Computed values

We ran r2SCAN meta-GGA on Ti5NiN in #123 and found that its unit cell volume (Z = 1) is 97.30 Å³ and its volume per atom is 13.90 Å³.

We ran r2SCAN meta-GGA on BaPtSb in #194 and found that its unit cell volume is 179.3 Å³ and its number of atoms in the cell is 6.

We ran DFT (PBEsol) on HfSi5C4Ge2 in #156 and found that its unit cell volume (12 atoms) is 167.3 Å³ and its volume per atom is 13.94 Å³.

When PtZnIn2 in #194 is calculated with DFT (PBEsol), the unit cell volume (8 atoms) is 152.3 Å³ and the volume per atom is 19.04 Å³.

When KPuO2(NO3)3 in C2/c is calculated with r2SCAN meta-GGA, the unit cell volume is 899.8 Å³ and the number of formula units Z is 4.

When Ti3Ga5 in Pmmm is calculated with BLYP, the unit cell volume (8 atoms) is 134.3 Å³ and the volume per atom is 16.79 Å³.

When CuRuO4 in #14 is calculated with r2SCAN+U, the unit cell volume (12 atoms) is 124.8 Å³.

We ran r2SCAN meta-GGA on Mg3Co(CN)3 in #176 and found that its unit cell volume is 240.2 Å³ and its number of formula units Z is 2.

We ran r2SCAN meta-GGA on SrAs2P in #12 and found that its unit cell volume (Z = 4) is 391.4 Å³.

When inverse perovskite Ti3InC is calculated with DFT (PBE), the unit cell volume is 76.63 Å³ and the number of formula units Z is 1.

We ran GFN1-xTB (tight binding) on In2Ga2AlAs5 in R3m and found that its unit cell volume (hexagonal axes) is 733.9 Å³ and its number of atoms in the cell is 30.

When AgAlTe2 in I-42d is calculated with DFT (PBEsol), the unit cell volume is 477.9 Å³ and the number of formula units Z is 4.

We ran r2SCAN+rVV10 on K2ZnSiSe4 in #82 and found that its unit cell volume is 436.8 Å³, its number of atoms in the cell is 16 and its volume per atom is 27.30 Å³.

We ran rMS-RPBEl on Sc4Au3In in #166 and found that its unit cell volume (hexagonal axes, 24 atoms) is 488.2 Å³.

We ran r2SCAN meta-GGA on NbWRhAl in #99 and found that its unit cell volume is 62.05 Å³ and its number of atoms in the cell is 4.

We ran HSE06 hybrid DFT on MgPd6Al in #123 and found that its unit cell volume is 119.3 Å³ and its number of atoms in the cell is 8.

We ran r2SCAN+rVV10 on (NH4)3RbGe4Br12 in P1 and found that its unit cell volume is 669.4 Å³, its number of formula units Z is 1 and its volume per atom is 20.92 Å³.

We ran SevenNet-0 (machine-learned potential) on TaNbW2Mo2 in Amm2 and found that its unit cell volume is 200.9 Å³ and its number of formula units Z is 2.

When NaO3At in R3c is calculated with PBEsol0, the unit cell volume (hexagonal axes) is 439.7 Å³ and the number of atoms in the cell is 30.

When CsNaTa2O6 in #225 is calculated with DFT-LDA, the unit cell volume is 508.9 Å³ and the number of atoms in the cell is 40.

We ran PET-MAD-S 1.6 (machine-learned potential) on ZrPtSi in Pnma and found that its unit cell volume (Z = 4) is 196.5 Å³.

We ran r2SCAN+U on NaNiF4 in #71 and found that its unit cell volume is 303.8 Å³, its number of atoms in the cell is 24 and its volume per atom is 12.66 Å³.

We ran r2SCAN meta-GGA on V2Ru in #139 and found that its unit cell volume is 79.14 Å³, its number of formula units Z is 2 and its volume per atom is 13.19 Å³.

When NdMg3 in #194 is calculated with DFT (PBE), the unit cell volume is 210.6 Å³ and the number of atoms in the cell is 8.

When Li2SrP4O12 in #5 is calculated with DFT (PBEsol), the unit cell volume (Z = 2) is 492.9 Å³ and the volume per atom is 12.97 Å³.

When Na2LiInBr2Cl4 in P1 is calculated with r2SCAN meta-GGA, the unit cell volume is 265.4 Å³ and the number of atoms in the cell is 10.

When Tl2CdPbBr6 in R3 is calculated with DFT (PBEsol), the unit cell volume (hexagonal axes, Z = 3) is 1028 Å³ and the volume per atom is 34.27 Å³.

We ran MEAM (force field) on MnCo2Ni12 in #12 and found that its unit cell volume is 330.2 Å³, its number of atoms in the cell is 30 and its volume per atom is 11.01 Å³.

We ran HSE06 hybrid DFT on Ca4TiSiO8 in #65 and found that its unit cell volume (28 atoms) is 319.5 Å³ and its volume per atom is 11.41 Å³.

When CuNi2Ti3(PO4)6 in #1 is calculated with r2SCAN+U, the unit cell volume (Z = 1) is 429.1 Å³.

We ran PET-MAD-S 1.6 (machine-learned potential) on CaMg2Bi2 in #164 and found that its unit cell volume is 152.2 Å³ and its number of atoms in the cell is 5.

We ran r2SCAN meta-GGA on InAlO3 in #160 and found that its unit cell volume (hexagonal axes, Z = 3) is 163.0 Å³ and its volume per atom is 10.87 Å³.